Within r²SCAN, K<sub>3</sub>AuO [No. 221] is found to have a unit cell volume of 142.4 Å³, a number of formula units Z of 1 and a volume per atom of 28.49 Å³.
Within PBEsol, CoAuSn<sub>4</sub> [No. 123] is found to have a unit cell volume (6 atoms) of 130.9 Å³.
Within AM05, Au<sub>2</sub>AgCu [No. 123] is found to have a unit cell volume of 61.64 Å³, a number of atoms in the cell of 4 and a volume per atom of 15.41 Å³.
Si<sub>2</sub>SeO<sub>3</sub> [No. 5] was studied in PBEsol, where its unit cell volume (12 atoms) equals 210.9 Å³.
Zr<sub>6</sub>WPt [No. 139] was studied in HSE06, where its unit cell volume (16 atoms) equals 330.4 Å³.
Within HSE06, ZnTlN<sub>3</sub>O<sub>6</sub> [No. 146] is found to have a unit cell volume (hexagonal axes, Z = 3) of 431.8 Å³.
NaCu<sub>2</sub>NbS<sub>4</sub> [No. 40] was studied in r²SCAN, where its unit cell volume equals 765.1 Å³ and its number of formula units Z equals 4.
Within PET-OMat-S+D3(BJ) (machine-learned potential), In<sub>6</sub>WO<sub>12</sub> [No. 148] is found to have a unit cell volume (hexagonal axes, 57 atoms) of 720.0 Å³ and a volume per atom of 12.63 Å³.
CdAl<sub>2</sub>SnO<sub>6</sub> [No. 164] was studied in rev-vdW-DF2, where its unit cell volume (Z = 1) equals 117.7 Å³ and its volume per atom equals 11.77 Å³.
ScTi<sub>6</sub>W [No. 187] was studied in PET-OMAD-S (machine-learned potential), where its unit cell volume (Z = 1) equals 136.0 Å³.
MgIn<sub>2</sub>Se<sub>4</sub> [No. 121] was studied in r²SCAN, where its unit cell volume equals 402.2 Å³ and its number of atoms in the cell equals 14.
MgAl<sub>3</sub>Te<sub>4</sub>I [No. 160] was studied in r2SCAN+rVV10, where its unit cell volume (hexagonal axes, 27 atoms) equals 855.1 Å³ and its volume per atom equals 31.67 Å³.
In<sub>4</sub>GaAs<sub>5</sub> [No. 119] was studied in PBEsol, where its unit cell volume equals 540.9 Å³, its number of formula units Z equals 2 and its volume per atom equals 27.05 Å³.
Ni<sub>5</sub>Pd<sub>4</sub> [No. 139] was studied in r²SCAN, where its unit cell volume equals 227.7 Å³ and its number of formula units Z equals 2.
In<sub>2</sub>Ga<sub>2</sub>AsP<sub>3</sub> [No. 6] was studied in GFN1-xTB (tight binding), where its unit cell volume (8 atoms) equals 193.7 Å³ and its volume per atom equals 24.21 Å³.
Within PBEsol, HoPdGa [No. 62] is found to have a unit cell volume (Z = 4) of 224.6 Å³.
Within r²SCAN, La<sub>2</sub>Nd<sub>2</sub>Ir<sub>11</sub> [No. 164] is found to have a unit cell volume (Z = 1) of 278.2 Å³.
Within r²SCAN, Mn<sub>3</sub>IrGe [No. 198] is found to have a unit cell volume (Z = 4) of 293.4 Å³.
LiScTl [No. 194] was studied in r²SCAN, where its unit cell volume equals 247.7 Å³ and its number of atoms in the cell equals 12.
Within r2SCAN+rVV10, N<sub>2</sub>TeS<sub>2</sub> [No. 12] is found to have a unit cell volume (10 atoms) of 235.3 Å³.
Within r²SCAN, CaCu<sub>2</sub>S<sub>2</sub> [No. 58] is found to have a unit cell volume (10 atoms) of 180.5 Å³.
MgBeSe<sub>2</sub> [No. 33] was studied in r²SCAN, where its unit cell volume equals 342.1 Å³ and its number of atoms in the cell equals 16.
Ag<sub>2</sub>In<sub>2</sub>TeS<sub>3</sub> [No. 5] was studied in PBEsol, where its unit cell volume (16 atoms) equals 413.6 Å³.
Rh2Si [Pnma] was studied in PET-OMat (a learned potential that was trained on PBE), at its own relaxed structure and not DFT's, where its unit cell volume equals 160.9 Å³ and its number of formula units Z equals 4.
RuNiGe<sub>2</sub> [No. 4] was studied in PBEsol, where its unit cell volume equals 106.0 Å³ and its number of formula units Z equals 2.
Mg4GaPb [Fd-3m] was studied in MACE-MPA-0 (machine-learned potential), where its unit cell volume equals 2398 Å³ and its number of formula units Z equals 16.
Within r2SCAN+U, perovskite RbCuF<sub>3</sub> [No. 140] is found to have a unit cell volume of 283.8 Å³ and a number of atoms in the cell of 20.
Hf<sub>4</sub>MoSi<sub>3</sub> [No. 140] was studied in PBEsol, where its unit cell volume (32 atoms) equals 542.1 Å³.
tetradymite (Bi<sub>2</sub>Te<sub>2</sub>S) [No. 166] was studied in HSE06+D3(BJ), where its unit cell volume (hexagonal axes) equals 442.9 Å³, its number of atoms in the cell equals 15 and its volume per atom equals 29.53 Å³.
Within MACE-MPA-0 (machine-learned potential), GaInO3 [R-3] is found to have a unit cell volume (hexagonal axes) of 346.2 Å³ and a number of atoms in the cell of 30.
VW2S4 [C2/m] was studied in HSE06, where its unit cell volume (14 atoms) equals 232.1 Å³ and its volume per atom equals 16.58 Å³.
Within r2SCAN+U, NaMgGaF6 [R3] is found to have a unit cell volume (hexagonal axes) of 326.7 Å³ and a number of formula units Z of 3.